First-principles data

Compound, Space group, Case, Theory, Remark, Result
MgBi2Te4, R-3m, "sheet, 1 layer", LDA, -, theoretical smallest valence-to-conduction band gap at the same k-point 1.309 eV
rock-salt TbTe(100)/tetragonal SnO2(100) interface, -, -, r2SCAN+rVV10 with HSE06 band edges, this method failed a lab check: a barrier's change between two metals on one substrate; 4f levels left out, n-type Schottky barrier -0.33 eV; p-type Schottky barrier 3.19 eV
Ba2CaMg9, R-3m, -, r2SCAN, -, mean atoms-in-molecules (AIM) charge on Ba 0.91 e; mean atoms-in-molecules (AIM) charge on Ca 1.34 e; mean atoms-in-molecules (AIM) charge on Mg -0.35 e
C4H5BrN2O, P-1, at 3 GPa, r2SCAN+D3(BJ), without LO-TO splitting, maximum zone-center phonon frequency (no LO-TO splitting) 3637 cm-1
YPdAl6, P4/mmm, -, r2SCAN, -, enthalpy of formation -0.47 eV per atom
Ba3TeO6, I41/a, -, r2SCAN+rVV10, -, enthalpy of formation -2.58 eV per atom
O7 Sb1 Y3, "Cmcm, orthorhombic", -, r2SCAN, -, B0 170 GPa
Ga2 Se4 Sr1(0 1 0) slab, "Cccm, orthorhombic", "top layer a half layer of Sr, then Se, from the bulk band edges", HSE06, -, conduction band minimum below the vacuum level 1.91 eV